First-principles data

[PET-OMat-S (machine-learned potential)] α′-Ag₃In: cell volume V (4 atoms) = 76.01 Å³
[GGA-PBEsol] MnFeCoAl (space group F-43m): cell volume V = 176.8 Å³, number of atoms in the cell = 16, volume per atom = 11.05 Å³
[r²SCAN+rVV10] HgAsO₃ (space group No. 162): conventional cell volume (10 atoms) = 155.5 Å³
[MACE-MPA-0 (machine-learned potential)] Zr₃Pd₄Si₄ (space group No. 71): unit cell volume (22 atoms) = 358.8 Å³
[r²SCAN+D3] α-Zn₃P₂: cell volume = 716.4 Å³, number of atoms in the cell = 40, volume per atom = 17.91 Å³
[r²SCAN] Ti₂NbC₂Si (space group No. 186): cell volume V (Z = 2) = 147.2 Å³
[r²SCAN] Sc₂HfO (space group No. 194): volume of the unit cell (8 atoms) = 136.7 Å³
[r²SCAN] Cd₂Be₂STe₃ (space group No. 156): volume of the conventional unit cell = 212.0 Å³, number of formula units Z = 1